First-principles data

We ran DFT (r2SCAN) on tetragonal Hf2Sb in I4/mmm and found that its largest spin moment within a sphere is 0.16 μB.
When defect chalcopyrite CdAl2Se4 in I-4 is calculated with PET-OMat-S (machine-learned potential), the lowest optical phonon at the zone centre (negative if imaginary) is 63.00 cm⁻¹.